Computed values

compound; symmetry; system; theory; calculated band gap [eV]
Mg2PbSiSb4; I-4; -1.6% biaxial strain in the (001) plane; HSE12; 0.79